formula & symmetry & system & theory & result \\
\hline
Co3O2F4 & P21/c & - & r2SCAN+U & isochoric heat capacity (50 K) 21.6 J/(mol K); isochoric heat capacity (100 K) 76.5 J/(mol K); isochoric heat capacity (200 K) 150.3 J/(mol K); isochoric heat capacity (298 K) 182.7 J/(mol K); isochoric heat capacity (600 K) 212.4 J/(mol K); isochoric heat capacity (1000 K) 219.6 J/(mol K) \\
GaIn$_4$Ag$_7$ & C2/m & - & r2SCAN meta-GGA & energy above hull 45 meV/atom; cohesive energy 2.72 eV/atom; states at Fermi level 0.24 per eV per atom; unenhanced Sommerfeld coefficient 6.7 mJ/(mol K²); density 9.05 g/cm³ \\
MnCrVGe & F-43m & - & PBEsol+DMFT & electronic heat capacity coefficient γ 19.176 mJ/(mol K²) \\
Fe$_5$V$_3$ & R32 & - & PBEsol+DMFT & electronic heat capacity coefficient γ 64.624 mJ/(mol K²) \\
CaPd2GaGe & P4/nmm & - & r2SCAN meta-GGA & energy above hull 26 meV/atom; cohesive energy 4.15 eV/atom; states at Fermi level 0.52 per eV per atom; unenhanced Sommerfeld coefficient 6.10 mJ/(mol K²); density 7.01 g/cm³ \\
Ru$_5$Si$_3$ & Pbam & - & r2SCAN meta-GGA & isochoric heat capacity (50 K) 33.6 J/(mol K); isochoric heat capacity (100 K) 96.0 J/(mol K); isochoric heat capacity (200 K) 158.4 J/(mol K); isochoric heat capacity (298 K) 178.4 J/(mol K); isochoric heat capacity (600 K) 193.6 J/(mol K); isochoric heat capacity (1000 K) 197.6 J/(mol K) \\
NiRuWSi$_3$ & R3m & (11-20) facet, film 3.9 angstroms in thickness & PBEsol+DMFT & electronic heat capacity coefficient γ 7.584 mJ/(mol K²) \\
Au$_2$CuMn & Fm-3m & - & r2SCAN meta-GGA & energy above hull 36 meV/atom; cohesive energy 3.68 eV/atom; states at Fermi level 0.30 per eV per atom; unenhanced Sommerfeld coefficient 2.80 mJ/(mol K²); density 13.73 g/cm³; formation energy with spin-orbit coupling -0.200 eV/atom \\
ZrSc$_2$Cs$_3$Te$_6$ & C2/m & - & r2SCAN+rVV10 & energy above hull 30 meV/atom; cohesive energy 4.01 eV/atom; states at Fermi level 0.44 per eV per atom; unenhanced Sommerfeld coefficient 12.5 mJ/(mol K²); density 5.33 g/cm³; formation energy with spin-orbit coupling -1.360 eV/atom \\
TiSc$_2$N$_3$ & Immm & - & PBEsol+DMFT & electronic heat capacity coefficient γ 3.528 mJ/(mol K²) \\
HfTi2Se & - & (110) film, about 10 Å thick (on the ordered crystal's own axes), with Mo for the outermost Ti & PBEsol+DMFT & electronic heat capacity coefficient γ 7.036 mJ/(mol K²) \\
Co2Pt2Ni3 & R3m & - & PBEsol+DMFT & electronic heat capacity coefficient γ 136.85 mJ/(mol K²) \\
Cu$_4$Ti$_3$ & I4/mmm & biaxial ε$_∥$ = +1.2%, (001) plane & PBEsol+DMFT & electronic heat capacity coefficient γ 15.554 mJ/(mol K²) \\
Zr$_6$Hf$_3$Sc & C2/m & - & r2SCAN meta-GGA & energy above hull 72 meV/atom; cohesive energy 5.68 eV/atom; states at Fermi level 0.91 per eV per atom; unenhanced Sommerfeld coefficient 21.5 mJ/(mol K²); density 8.12 g/cm³; formation energy with spin-orbit coupling 0.044 eV/atom \\
Ru$_6$BSi$_2$ & P-62m & - & PBEsol+DMFT & electronic heat capacity coefficient γ 19.998 mJ/(mol K²) \\
V$_2$Ta$_2$C$_3$ & C2/m & (001) facet, film 5.0 angstroms in thickness & PBEsol+DMFT & electronic heat capacity coefficient γ 13.797 mJ/(mol K²) \\